DFT results

compound & symmetry & theory & result \\
\hline
Ti$_{12}$SnSb$_3$ & Pmmm & r2SCAN meta-GGA & V$_{zz}$ at the Sn nucleus -0.13 ×10²¹ V/m²; EFG asymmetry parameter η at the Sn site 0.36 \\
Rb2AuBrF8 & Immm & r2SCAN meta-GGA & average Bader volume per Rb atom 25.2 Å3; average Bader volume per Au atom 16.1 Å3; average Bader volume per Br atom 19.1 Å3; average Bader volume per F atom 14.9 Å3 \\